Simulation summary

I41/amd Mo2N(001) on P63/mmc BN(0001) / r2SCAN+rVV10 with HSE06 band edges (remark: this method failed a lab check: a barrier's change between two metals on one substrate) / electron barrier 1.63 eV / hole barrier 3.89 eV
4H-SiC channel with an amorphous Al0.6Ga0.4O1.29N0.14 dielectric / r2SCAN with hybrid band edges (remark: a learned potential made the glass; this method failed a lab check: barrier for electrons) / electron barrier -0.086 eV
monolayer phosphorene on NiAl(110) / r2SCAN+rVV10 with HSE06 band edges (remark: this method failed a lab check: a barrier's change between two contacts, against spectra) / electron barrier 0.445 eV / hole barrier 1.073 eV
Mg2La on Cd2SeTe(001) / r2SCAN with HSE06 band edges (remark: this method failed its lab check) / electron barrier -0.14 eV / hole barrier 1.23 eV
hexagonal tantalum diboride (0001)/tetragonal calcium molybdate (101) contact / r2SCAN+rVV10 with HSE06 band edges (remark: this method failed a lab check: a barrier's change between two metals on one substrate) / electron barrier 0.436 eV / hole barrier 4.38 eV
orthorhombic copper monotelluride (001)/silica (101) (P41212) contact / r2SCAN+rVV10 with HSE06 band edges (remark: this method failed a lab check: a barrier's change between two metals on one substrate) / electron barrier 3.17 eV / hole barrier 4.38 eV
Im-3m Fe(110) on 4H SiC(10-10) / r2SCAN+rVV10 with HSE06 band edges (remark: this method failed a lab check: a barrier's change between two metals on one substrate) / electron barrier 1.63 eV / hole barrier 1.51 eV
CdZnTe2 (110) with a lead overlayer / r2SCAN with HSE06 band edges (remark: this method failed a lab check: a barrier's change between two contacts on one III–V crystal; this method failed a lab check: a barrier's change between two nitrides or other such compounds on Si or Ge) / electron barrier 0.57 eV / hole barrier 0.91 eV
D019 trititanium aluminide (0001)/high-temperature hexagonal barium aluminate (0001) contact / r2SCAN+rVV10 with HSE06 band edges (remark: this method failed a lab check: a barrier's change between two metals on one substrate) / electron barrier 1.18 eV / hole barrier 4.45 eV
CsCl-type PrMg (100)/orthorhombic silicon disulfide (010) contact / r2SCAN+rVV10 with HSE06 band edges (remark: this method failed a lab check: a barrier's change between two metals on one substrate; 4f levels left out) / electron barrier 2.09 eV / hole barrier 1.79 eV
trigonal platinum diselenide (0001)/orthorhombic La3TaO7 (110) contact / r2SCAN+rVV10 with HSE06 band edges (remark: this method failed a lab check: a barrier's change between two metals on one substrate) / electron barrier 3.49 eV / hole barrier 1.44 eV
bcc chromium (100)/tin selenide (010) (Cmcm) contact / r2SCAN+rVV10 with HSE06 band edges (remark: this method failed a lab check: a barrier's change between two metals on one substrate) / electron barrier 0.22 eV / hole barrier 0.27 eV
Rh(111) on InTaO4(010) (wolframite structure) / r2SCAN+rVV10 with HSE06 band edges / electron barrier 2.05 eV
InGaAs2 (110) with a platinum silicide overlayer / r2SCAN with HSE06 band edges (remark: this method failed a lab check: a barrier's change between two contacts on one III–V crystal; this method failed a lab check: a barrier's change between two nitrides or other such compounds on Si or Ge) / electron barrier -0.0453 eV / hole barrier 0.564 eV
AlGaN2 (0001) with a TaRh3 overlayer / r2SCAN with HSE06 band edges (remark: this method failed its lab check) / electron barrier 2.50 eV / hole barrier 1.68 eV
zinc sulfide (001) with an ytterbium overlayer / r2SCAN with HSE06 band edges (remark: this method failed a lab check: a barrier's change between two contacts on one III–V crystal; this method failed a lab check: a barrier's change between two nitrides or other such compounds on Si or Ge) / electron barrier 0.559 eV / hole barrier 2.80 eV
orthorhombic V2B3 (010)/cubic ruthenium monosilicide (100) contact / r2SCAN+rVV10 with HSE06 band edges (remark: this method failed a lab check: a barrier's change between two metals on one substrate) / electron barrier 0.42 eV / hole barrier 0.27 eV
bct indium (110)/monoclinic hafnium oxide (11-1) contact, fit 2 / r2SCAN+rVV10 with HSE06 band edges (remark: this method failed a lab check: a barrier's change between two metals on one substrate) / electron barrier 1.79 eV / hole barrier 3.88 eV
hexagonal magnesium (0001)/tetragonal Ba2OTe (001) contact / r2SCAN+rVV10 with HSE06 band edges (remark: this method failed a lab check: a barrier's change between two metals on one substrate) / electron barrier 0.803 eV / hole barrier 1.61 eV
hexagonal AuSn (10-11)/tetragonal calcium peroxide (001) contact / r2SCAN+rVV10 with HSE06 band edges (remark: this method failed a lab check: a barrier's change between two metals on one substrate) / electron barrier 2.57 eV / hole barrier 2.54 eV
Hf(0001) on Sc2O3(110) (bixbyite structure) / r2SCAN+rVV10 with HSE06 band edges / electron barrier 0.992 eV
P-62m TaN(11-20) on Pm-3m BaZrO3(100) / r2SCAN+rVV10 with HSE06 band edges (remark: this method failed a lab check: a barrier's change between two metals on one substrate) / electron barrier 2.09 eV / hole barrier 2.59 eV
amorphous Ba0.9Mg0.1O1 on GaN / r2SCAN with hybrid band edges (remark: a learned potential made the glass; this method failed a lab check: barrier for electrons) / electron barrier 0.96 eV
rutile-type ruthenium dioxide (110)/monoclinic lanthanum oxyorthosilicate (010) contact / r2SCAN+rVV10 with HSE06 band edges (remark: this method failed a lab check: a barrier's change between two metals on one substrate) / electron barrier 4.08 eV / hole barrier 2.16 eV